First-principles data

Formula  Space group  Functional  Result
Ba1 O6 Sb1 Te1  P312, no. 149  r²SCAN  energy above hull (E_hull) 130 meV per atom; cohesive energy 4.40 eV per atom; total DOS at the Fermi energy 0.32 per eV per atom; bare linear specific-heat coefficient γ_b 6.84 mJ/(mol K²); mass density 5.42 g cm⁻³; ΔE_f with SOC -1.735 eV per atom
Ca3 Ir1 Si3  Cmcm, no. 63  r²SCAN  energy above hull (E_hull) 50 meV per atom; cohesive energy 4.61 eV per atom; total DOS at the Fermi energy 0.43 per eV per atom; bare linear specific-heat coefficient γ_b 7.00 mJ/(mol K²); mass density 4.52 g cm⁻³; ΔE_f with SOC -0.691 eV per atom
Ag1 Ca3 Mg1 Pd2  Cmcm, no. 63  r2SCAN, harmonic, at constant volume  r2SCAN harmonic phonon heat capacity at 298 K 167.3 J/(mol K)
sodium dodecahydro-closo-dodecaborate (Na2B12H12)  P2_1/c, no. 14  r²SCAN  constant-volume heat capacity at 50 K 47 J/(mol K); constant-volume heat capacity at 100 K 81 J/(mol K); constant-volume heat capacity at 200 K 148 J/(mol K); constant-volume heat capacity at 298 K 244 J/(mol K); constant-volume heat capacity at 600 K 434 J/(mol K); constant-volume heat capacity at 1000 K 533 J/(mol K)